{"compound": "Ag2Te2Se", "space_group": "C2/m, no. 12", "method": "PBEsol", "unit-cell volume [Å³]": 252.1, "number of formula units Z": 2}
{"compound": "RuCoAl2", "space_group": "I4mm, no. 107", "method": "MACE-MPA-0 (machine-learned potential)", "unit-cell volume [Å³]": 405.4, "number of atoms in the cell": 32}
{"compound": "MgNi", "space_group": "P4/mmm, no. 123", "method": "HSEsol", "unit-cell volume [Å³]": 26.66, "number of formula units Z": 1}
{"compound": "In4AlAs3Sb2", "space_group": "R3m, no. 160", "method": "r²SCAN", "unit-cell volume (hexagonal axes) [Å³]": 898.3, "number of atoms in the cell": 30}